Computed values

Formula	Space group	System	Method	Remark	Result
Ho3Ni6Ga2	#229	-	r2SCAN	-	CIE 1976 lightness 85; CIELAB a* -2; colour coordinate b* 12; C* (CIELAB color) 12
Li4PdHfO6	#5	-	r2SCAN	-	energy above the convex hull 23 meV per atom; atomization energy per atom 5.02 eV atom⁻¹; mass per unit volume 5.95 g/cm3; E_form (SOC) -2.203 eV atom⁻¹
Pt2Sn5	-	(10-11)-oriented slab, around 8 Å in thickness	PBEsol	-	lattice constant a 4.557 Å; b-axis lattice constant 18.44 Å; average nearest-neighbor distance 2.736 Å; thickness excluding van der Waals radii 6.789 Å
CuMg2AlSe4	#121	Cu vacancy (VCu), in the growth environment that most promotes this defect	r2SCAN with HSE06 band edges	further charges may be stable	formation energy (EF = Eg/2) -0.04 eV
NdTe3	#63	-	r2SCAN+rVV10	-	CIE 1976 lightness 72; CIELAB a* 17; colour coordinate b* 16; C* (CIELAB color) 23
NiNb8PTe8	#32	-	r2SCAN+rVV10	-	V/N 26 Å³ per atom
InGaRhS4	#74	-	r2SCAN	-	imaginary part of the interband dielectric function at 0.5 eV 13; imaginary part of the interband dielectric function at 0.75 eV 11; imaginary part of the interband dielectric function at 1 eV 12; imaginary part of the interband dielectric function at 1.25 eV 8.1; imaginary part of the interband dielectric function at 1.5 eV 4.2; imaginary part of the interband dielectric function at 2 eV 3.5
Ag2MgSnS4	#82	antisite Mg on the Sn sublattice (MgSn)	r2SCAN with HSE06 band edges	further charges may be stable	unpaired-spin count for q = 0 2; unpaired-spin count for q = -1 1; unpaired-spin count for q = -2 0.00
Sr7CaMnFe7O24	#160	-	r2SCAN+U	-	dNN(Fe–O) 1.89 Å; dNN(Mn–O) 1.91 Å; dNN(Ca–O) 2.65 Å; dNN(Sr–O) 2.70 Å
Ca2ZnWN4	#31	-	r2SCAN + SOC	-	valence-band spin splitting 0.00 meV; linear spin-splitting coefficient for holes 0.06 eV Å; spin-orbit-induced spin splitting in the conduction band 17 meV
CaGe2S2	R-3m	-	r2SCAN+rVV10	-	E_form -1.1 eV atom⁻¹
Rb5AgBi2	#166	-	r2SCAN+rVV10	-	energy above the convex hull 0.0 meV per atom; atomization energy per atom 1.99 eV atom⁻¹; mass per unit volume 4.68 g/cm3; E_form (SOC) -0.430 eV atom⁻¹